Formula & Space group & Case & Functional & Median free path ℓ of the phonons that carry heat [nm] & Median velocity of the phonons responsible for heat conduction [km/s] & Median τph (heat carriers) [ps] \\
\hline
YMnGeO5 & P-1 & at 300 K & r2SCAN+U & 15 & 3.1 & 4.7 \\
calcium hafnium tungsten oxide (CaHfWO₆) & P3̄1c & at 600 K & r²SCAN & 12 & 2.4 & 4.0 \\
titanium boride (Ti₃B₄) & Immm & at 600 K & r²SCAN & 130 & 6.4 & 21 \\
SrMn₂(P₂O₇)₂ & P1̄ & at 300 K & r2SCAN+U & 9.8 & 2.8 & 3.5 \\
tin arsenide (Sn₃As₄) & P4̄3m & at 300 K & r2SCAN+rVV10 & 64 & 1.7 & 39 \\
LaHBr₂ & P6₃/mmc & at 600 K & r2SCAN+rVV10 & 18 & 2.2 & 7.6 \\
Gd₂GeO₅ & C2/c & at 600 K & r²SCAN & 9.3 & 2.3 & 3.7 \\
ordered Mg₀.₅Zn₀.₅Se & P4̄m2 & at 600 K & r2SCAN+rVV10 & 46 & 2.3 & 19 \\
cesium neodymium oxide (CsNdO₂) & P6₃/mmc & at 600 K & r²SCAN & 7.2 & 2.4 & 3.5 \\
B₂SO₆ & Ibam & at 300 K & r²SCAN & 14 & 4.3 & 3.0 \\
PrTaO4 & P21/c & at 300 K & r²SCAN & 9.6 & 2.5 & 3.7 \\
HfP2Se6 & R3 & at 600 K & r2SCAN+rVV10 & 22 & 1.8 & 12 \\